Calculated properties

With r2SCAN + spin-orbit coupling, we obtain for negative charge carriers (e⁻) in CoAsS (cobalt sulfarsenide) [Pmn2₁] (remark: The undoped crystal's own electrons and holes change the coefficient by 10 μV/K or more up to 10¹⁹ per cm³ at 300 K, up to 10²⁰ at 600 K and up to 10²⁰ at 900 K, and the second set's often at heavier doping and lower temperature too. Those values, of which some even have their sign reversed, hang on the gap, and on giving electrons and holes the same relaxation time. r2SCAN usually makes a gap too narrow. HSE06 gives these bands a gap of 0.78 eV) a Seebeck coefficient at 600 K (doping 1e+18 per cm³) of 33 μV/K, a Seebeck coefficient at 600 K (doping 1e+19 per cm³) of 3 μV/K, a Seebeck coefficient at 600 K (doping 1e+20 per cm³) of -171 μV/K and a Seebeck coefficient at 600 K (doping 1e+21 per cm³) of -108 μV/K.

Calculations on V₃GaC₂ [P6₃/mmc] with PET-OMat-S (machine-learned potential) yield a volume of 11.1 Å³/atom.

Calculations on TlHgO [C2/m] (at 300 K) with r2SCAN+rVV10 yield a median free path (heat carriers) of 11 nm, a median speed (heat carriers) of 1.2 km/s and a median lifetime (heat carriers) of 10 ps.

Calculations on RbAlP₂S₇ [C2] with r2SCAN+rVV10 yield an electron mass (at 11° from [101]) of 0.56 m_e, an electron mass (along b) of 3.4 m_e and an electron mass (at 21° from c) of 3.9 m_e.

With r2SCAN, we obtain for La2Ni2GeSi [P4mm] a wavelength (dip in reflectance) of 490 nm and a reflectance (dip in reflectance) of 40 %.

With r2SCAN + spin-orbit coupling, we obtain for V₆WRu₅ [Cmmm] a spin magnetisation of 0.22 T.

Calculations on Y₆RhPt₅ [Immm] with r2SCAN yield a permittivity at 633 nm (ε1) of -6.0 and a permittivity at 633 nm (ε2) of 9.8.

With WC, we obtain for Ca₂AuMg [P4/mmm] (on the lattice of Ca2AuAg) a density of states within about 0.2 eV of the Fermi level of 0.780 states/eV per atom and a mean Fermi velocity of 4.767 10⁵ m/s.

Calculations on Rh2Zn2Ge [P4/mbm] with r2SCAN yield a states at the Fermi level of 0.42 per eV per atom.

Calculations on Pb₂(HF₂)(PF₆)F₂ [P1̄] with r2SCAN+rVV10 yield a bulk modulus of 44 GPa.

Calculations on AlIn₅Sb₆ [P31m] with r2SCAN yield a bulk modulus of 46 GPa.

With optB88-vdW, we obtain for Sn₇C [P4̄3m] a volume of 30.7 Å³/atom.